Calculated properties

cubic LaAu$_{2}$Sn (Fm$\bar{3}$m)
functional: r²SCAN
mean Bader basin volume (La): 20.2 Å³
mean Bader basin volume (Au): 25.3 Å³
mean Bader basin volume (Sn): 23.5 Å³

tetragonal YNi$_{2}$Cu$_{4}$ (I4/mmm)
functional: r²SCAN
mean Bader basin volume (Y): 13.7 Å³
mean Bader basin volume (Ni): 12.8 Å³
mean Bader basin volume (Cu): 13.4 Å³

Sr3Ag3Al8 (Immm)
functional: r²SCAN
mean Bader basin volume (Sr): 18.9 Å³
mean Bader basin volume (Ag): 26.0 Å³
mean Bader basin volume (Al): 21.2 Å³

LaAu2 (P6/mmm)
functional: r²SCAN
mean Bader basin volume (La): 21.7 Å³
mean Bader basin volume (Au): 25.6 Å³

rhombohedral Li$_{3}$Ni$_{3}$Sn$_{2}$ (R3m)
functional: r²SCAN
mean Bader basin volume (Li): 3.3 Å³
mean Bader basin volume (Ni): 17.1 Å³
mean Bader basin volume (Sn): 24.1 Å³

monoclinic RbHg$_{2}$S$_{2}$Br (P2$_{1}$/m)
functional: r²SCAN+rVV10
mean Bader basin volume (Rb): 28.6 Å³
mean Bader basin volume (Hg): 27.6 Å³
mean Bader basin volume (S): 30.8 Å³
mean Bader basin volume (Br): 45.5 Å³

CaTa2F11 (Ibam)
functional: r²SCAN
mean Bader basin volume (Ca): 11.4 Å³
mean Bader basin volume (Ta): 9.6 Å³
mean Bader basin volume (F): 14.3 Å³

tetragonal YRuAsO (P4/nmm)
functional: r²SCAN
mean Bader basin volume (Y): 13.6 Å³
mean Bader basin volume (Ru): 17.9 Å³
mean Bader basin volume (As): 20.8 Å³
mean Bader basin volume (O): 13.2 Å³